1. SnLu2MgO6 in R-3, rhombohedral: r²SCAN+D3(BJ) (remark: without LO-TO splitting) highest-frequency Γ mode without LO–TO splitting 678 cm⁻¹